Simulation summary

chalcopyrite CdSnP₂, antimony substituting for tin (Sb_Sn) by r2SCAN+rVV10 with HSE06 band edges -> unpaired electrons (charge +1) 0.00, unpaired electrons (charge 0) 1
TiSnO₄ (space group #8), hydrogen in an interstitial position (Hᵢ) by r2SCAN with HSE06 band edges (remark: further charges may be stable) -> unpaired electrons (charge +1) 0.00, unpaired electrons (charge 0) 1